DFT results

W$_3$MoS$_8$ [P$\bar{6}$m2] by r²SCAN+rVV10 → constant-volume heat capacity at 50 K 36 J/(mol K), constant-volume heat capacity at 100 K 103 J/(mol K), constant-volume heat capacity at 200 K 208 J/(mol K), constant-volume heat capacity at 298 K 251 J/(mol K), constant-volume heat capacity at 600 K 286 J/(mol K), constant-volume heat capacity at 1000 K 294 J/(mol K)
TbCr$_4$Al$_8$ [I4/mmm] by r²SCAN → constant-volume heat capacity at 50 K 40 J/(mol K), constant-volume heat capacity at 100 K 144 J/(mol K), constant-volume heat capacity at 200 K 254 J/(mol K), constant-volume heat capacity at 298 K 289 J/(mol K), constant-volume heat capacity at 600 K 315 J/(mol K), constant-volume heat capacity at 1000 K 321 J/(mol K)
Nd2MgRuO6 [P21/c] by r²SCAN → constant-volume heat capacity at 50 K 30 J/(mol K), constant-volume heat capacity at 100 K 80 J/(mol K), constant-volume heat capacity at 200 K 158 J/(mol K), constant-volume heat capacity at 298 K 197 J/(mol K), constant-volume heat capacity at 600 K 234 J/(mol K), constant-volume heat capacity at 1000 K 244 J/(mol K)
RbPrSe$_2$ [R$\bar{3}$m] by r²SCAN+rVV10 → constant-volume heat capacity at 50 K 48.8 J/(mol K), constant-volume heat capacity at 100 K 80.4 J/(mol K), constant-volume heat capacity at 200 K 94.4 J/(mol K), constant-volume heat capacity at 298 K 97.2 J/(mol K), constant-volume heat capacity at 600 K 99.2 J/(mol K), constant-volume heat capacity at 1000 K 99.6 J/(mol K)
Hf$_2$NbC$_3$ [P$\bar{3}$m1] by r²SCAN → constant-volume heat capacity at 50 K 17.4 J/(mol K), constant-volume heat capacity at 100 K 48.6 J/(mol K), constant-volume heat capacity at 200 K 87.6 J/(mol K), constant-volume heat capacity at 298 K 112.2 J/(mol K), constant-volume heat capacity at 600 K 138.0 J/(mol K), constant-volume heat capacity at 1000 K 145.2 J/(mol K)
MnWO4 [P2/c] by r²SCAN+U → constant-volume heat capacity at 50 K 16.8 J/(mol K), constant-volume heat capacity at 100 K 47.4 J/(mol K), constant-volume heat capacity at 200 K 89.4 J/(mol K), constant-volume heat capacity at 298 K 112.2 J/(mol K), constant-volume heat capacity at 600 K 137.4 J/(mol K), constant-volume heat capacity at 1000 K 144.6 J/(mol K) [measured: heat capacity = 124.08 J/(mol K) (298 K)]
Cu2S [P43212] by r²SCAN → constant-volume heat capacity at 50 K 24.9 J/(mol K), constant-volume heat capacity at 100 K 47.4 J/(mol K), constant-volume heat capacity at 200 K 64.8 J/(mol K), constant-volume heat capacity at 298 K 69.9 J/(mol K), constant-volume heat capacity at 600 K 73.5 J/(mol K), constant-volume heat capacity at 1000 K 74.4 J/(mol K) [measured: Cu2S (α): heat capacity = 76.1 J/(mol K) (298 K)]
Ba$_3$Y$_2$Cu$_2$PtO$_{10}$ [C2/m] by r²SCAN → constant-volume heat capacity at 50 K 77 J/(mol K), constant-volume heat capacity at 100 K 184 J/(mol K), constant-volume heat capacity at 200 K 313 J/(mol K), constant-volume heat capacity at 298 K 373 J/(mol K), constant-volume heat capacity at 600 K 427 J/(mol K), constant-volume heat capacity at 1000 K 441 J/(mol K)
BaAl$_2$Te$_2$Se$_2$ [Cccm] by r²SCAN+rVV10 → constant-volume heat capacity at 50 K 72.8 J/(mol K), constant-volume heat capacity at 100 K 116.2 J/(mol K), constant-volume heat capacity at 200 K 151.2 J/(mol K), constant-volume heat capacity at 298 K 162.4 J/(mol K), constant-volume heat capacity at 600 K 171.5 J/(mol K), constant-volume heat capacity at 1000 K 173.6 J/(mol K)
BaCu2As2 [I4/mmm] by r²SCAN → constant-volume heat capacity at 50 K 55.5 J/(mol K), constant-volume heat capacity at 100 K 95.5 J/(mol K), constant-volume heat capacity at 200 K 116.0 J/(mol K), constant-volume heat capacity at 298 K 120.5 J/(mol K), constant-volume heat capacity at 600 K 123.5 J/(mol K), constant-volume heat capacity at 1000 K 124.5 J/(mol K)
bcc barium (Ba) by r²SCAN → constant-volume heat capacity at 50 K 20.8 J/(mol K), constant-volume heat capacity at 100 K 23.8 J/(mol K), constant-volume heat capacity at 200 K 24.7 J/(mol K), constant-volume heat capacity at 298 K 24.8 J/(mol K), constant-volume heat capacity at 600 K 24.9 J/(mol K), constant-volume heat capacity at 1000 K 24.9 J/(mol K) [measured: heat capacity = 28.2 J/(mol K) (298 K)]
Cu$_2$FeAsO$_6$ [P1] by r²SCAN+U → constant-volume heat capacity at 50 K 20 J/(mol K), constant-volume heat capacity at 100 K 70 J/(mol K), constant-volume heat capacity at 200 K 149 J/(mol K), constant-volume heat capacity at 298 K 191 J/(mol K), constant-volume heat capacity at 600 K 232 J/(mol K), constant-volume heat capacity at 1000 K 243 J/(mol K)
Gd4Hf3O12 [P-1] by r²SCAN → constant-volume heat capacity at 50 K 66 J/(mol K), constant-volume heat capacity at 100 K 167 J/(mol K), constant-volume heat capacity at 200 K 308 J/(mol K), constant-volume heat capacity at 298 K 378 J/(mol K), constant-volume heat capacity at 600 K 445 J/(mol K), constant-volume heat capacity at 1000 K 464 J/(mol K)
CuAu-ordered GaAlN$_2$ by r²SCAN → constant-volume heat capacity at 50 K 4.4 J/(mol K), constant-volume heat capacity at 100 K 18.4 J/(mol K), constant-volume heat capacity at 200 K 45.2 J/(mol K), constant-volume heat capacity at 298 K 64.8 J/(mol K), constant-volume heat capacity at 600 K 88.0 J/(mol K), constant-volume heat capacity at 1000 K 95.2 J/(mol K)
La$_3$CuGeSe$_7$ [P6$_3$] by r²SCAN+rVV10 → constant-volume heat capacity at 50 K 118 J/(mol K), constant-volume heat capacity at 100 K 216 J/(mol K), constant-volume heat capacity at 200 K 272 J/(mol K), constant-volume heat capacity at 298 K 287 J/(mol K), constant-volume heat capacity at 600 K 296 J/(mol K), constant-volume heat capacity at 1000 K 298 J/(mol K)
Ca2MgTeO6 [P21/c] by r²SCAN → constant-volume heat capacity at 50 K 19 J/(mol K), constant-volume heat capacity at 100 K 70 J/(mol K), constant-volume heat capacity at 200 K 148 J/(mol K), constant-volume heat capacity at 298 K 189 J/(mol K), constant-volume heat capacity at 600 K 231 J/(mol K), constant-volume heat capacity at 1000 K 242 J/(mol K)
Mn$_2$CoGe [Imm2] by r²SCAN → constant-volume heat capacity at 50 K 21.6 J/(mol K), constant-volume heat capacity at 100 K 59.2 J/(mol K), constant-volume heat capacity at 200 K 86.4 J/(mol K), constant-volume heat capacity at 298 K 93.2 J/(mol K), constant-volume heat capacity at 600 K 98.0 J/(mol K), constant-volume heat capacity at 1000 K 99.2 J/(mol K)
ZnGeF$_6$ (zinc hexafluorogermanate) [P$\bar{3}$1c] by r²SCAN → constant-volume heat capacity at 50 K 25.6 J/(mol K), constant-volume heat capacity at 100 K 70.4 J/(mol K), constant-volume heat capacity at 200 K 131.2 J/(mol K), constant-volume heat capacity at 298 K 160.8 J/(mol K), constant-volume heat capacity at 600 K 188.0 J/(mol K), constant-volume heat capacity at 1000 K 195.2 J/(mol K)
Ag$_2$PbGeS$_4$ [Ama2] by r²SCAN → constant-volume heat capacity at 50 K 81.6 J/(mol K), constant-volume heat capacity at 100 K 128.8 J/(mol K), constant-volume heat capacity at 200 K 171.2 J/(mol K), constant-volume heat capacity at 298 K 184.8 J/(mol K), constant-volume heat capacity at 600 K 196.0 J/(mol K), constant-volume heat capacity at 1000 K 198.4 J/(mol K)
Ag2CuPtO4 [P2/m] by r²SCAN → constant-volume heat capacity at 50 K 48.0 J/(mol K), constant-volume heat capacity at 100 K 84.8 J/(mol K), constant-volume heat capacity at 200 K 131.2 J/(mol K), constant-volume heat capacity at 298 K 158.4 J/(mol K), constant-volume heat capacity at 600 K 186.4 J/(mol K), constant-volume heat capacity at 1000 K 194.4 J/(mol K)
Hg$_3$BeSe$_4$ [I$\bar{4}$2m] by r²SCAN+rVV10 → constant-volume heat capacity at 50 K 88.8 J/(mol K), constant-volume heat capacity at 100 K 139.2 J/(mol K), constant-volume heat capacity at 200 K 174.4 J/(mol K), constant-volume heat capacity at 298 K 186.4 J/(mol K), constant-volume heat capacity at 600 K 196.0 J/(mol K), constant-volume heat capacity at 1000 K 198.4 J/(mol K)
(VO)$_2$F$_4$·3H$_2$O [C2/c] by r²SCAN+U+rVV10 → constant-volume heat capacity at 50 K 36 J/(mol K), constant-volume heat capacity at 100 K 105 J/(mol K), constant-volume heat capacity at 200 K 199 J/(mol K), constant-volume heat capacity at 298 K 250 J/(mol K), constant-volume heat capacity at 600 K 323 J/(mol K), constant-volume heat capacity at 1000 K 360 J/(mol K)
Ag4SnP10 [R3m] by r²SCAN → constant-volume heat capacity at 50 K 96 J/(mol K), constant-volume heat capacity at 100 K 183 J/(mol K), constant-volume heat capacity at 200 K 284 J/(mol K), constant-volume heat capacity at 298 K 326 J/(mol K), constant-volume heat capacity at 600 K 360 J/(mol K), constant-volume heat capacity at 1000 K 369 J/(mol K)
Ca$_2$CuRh$_3$O$_8$ [Cm] by r²SCAN → constant-volume heat capacity at 50 K 34 J/(mol K), constant-volume heat capacity at 100 K 97 J/(mol K), constant-volume heat capacity at 200 K 207 J/(mol K), constant-volume heat capacity at 298 K 267 J/(mol K), constant-volume heat capacity at 600 K 325 J/(mol K), constant-volume heat capacity at 1000 K 340 J/(mol K)
hexagonal Fe$_3$Ge by r²SCAN → constant-volume heat capacity at 50 K 20.4 J/(mol K), constant-volume heat capacity at 100 K 57.6 J/(mol K), constant-volume heat capacity at 200 K 85.6 J/(mol K), constant-volume heat capacity at 298 K 92.8 J/(mol K), constant-volume heat capacity at 600 K 98.0 J/(mol K), constant-volume heat capacity at 1000 K 99.2 J/(mol K)
RbCrUO$_6$(OH)·H$_2$O [P2$_1$/c] by r²SCAN → constant-volume heat capacity at 50 K 67 J/(mol K), constant-volume heat capacity at 100 K 127 J/(mol K), constant-volume heat capacity at 200 K 196 J/(mol K), constant-volume heat capacity at 298 K 237 J/(mol K), constant-volume heat capacity at 600 K 290 J/(mol K), constant-volume heat capacity at 1000 K 314 J/(mol K)
Zn$_2$TiO$_4$ (zinc orthotitanate) [P4$_3$22] by r²SCAN → constant-volume heat capacity at 50 K 20.3 J/(mol K), constant-volume heat capacity at 100 K 56.0 J/(mol K), constant-volume heat capacity at 200 K 109.2 J/(mol K), constant-volume heat capacity at 298 K 136.5 J/(mol K), constant-volume heat capacity at 600 K 163.1 J/(mol K), constant-volume heat capacity at 1000 K 170.1 J/(mol K) [measured: Zn2TiO4 (Fd-3m): heat capacity = 137.3 J/(mol K) (298.15 K)]
Cu2HgGeTeSe3 [Cm] by r²SCAN+rVV10 → constant-volume heat capacity at 50 K 83.2 J/(mol K), constant-volume heat capacity at 100 K 144.0 J/(mol K), constant-volume heat capacity at 200 K 181.6 J/(mol K), constant-volume heat capacity at 298 K 191.2 J/(mol K), constant-volume heat capacity at 600 K 197.6 J/(mol K), constant-volume heat capacity at 1000 K 198.4 J/(mol K)
Cu$_6$TaVS$_8$ [P$\bar{4}$m2] by r²SCAN → constant-volume heat capacity at 50 K 94 J/(mol K), constant-volume heat capacity at 100 K 203 J/(mol K), constant-volume heat capacity at 200 K 317 J/(mol K), constant-volume heat capacity at 298 K 357 J/(mol K), constant-volume heat capacity at 600 K 387 J/(mol K), constant-volume heat capacity at 1000 K 395 J/(mol K)
InAlO$_2$ [R$\bar{3}$m] by r²SCAN → constant-volume heat capacity at 50 K 10.4 J/(mol K), constant-volume heat capacity at 100 K 26.8 J/(mol K), constant-volume heat capacity at 200 K 56.8 J/(mol K), constant-volume heat capacity at 298 K 74.4 J/(mol K), constant-volume heat capacity at 600 K 92.0 J/(mol K), constant-volume heat capacity at 1000 K 96.8 J/(mol K)
ZrMn$_6$Sn$_6$ [P6/mmm] by r²SCAN → constant-volume heat capacity at 50 K 117 J/(mol K), constant-volume heat capacity at 100 K 231 J/(mol K), constant-volume heat capacity at 200 K 295 J/(mol K), constant-volume heat capacity at 298 K 311 J/(mol K), constant-volume heat capacity at 600 K 321 J/(mol K), constant-volume heat capacity at 1000 K 322 J/(mol K)
β-pentalithium aluminate (Li5AlO4) by r²SCAN → constant-volume heat capacity at 50 K 7 J/(mol K), constant-volume heat capacity at 100 K 41 J/(mol K), constant-volume heat capacity at 200 K 121 J/(mol K), constant-volume heat capacity at 298 K 171 J/(mol K), constant-volume heat capacity at 600 K 225 J/(mol K), constant-volume heat capacity at 1000 K 240 J/(mol K)